Simulation summary

MACE-MPA-0 (machine-learned potential) gives ZnMgSiO$_4$ [I2$_1$2$_1$2$_1$] a conventional cell volume of 330.3 Å³ and a number of atoms in the cell of 28.